Simulation summary

* Al₈Ag₁₆B₇PSe₃₂ (space group P4̄): r2SCANh volume of the conventional unit cell 1419 Å³, number of atoms in the cell 64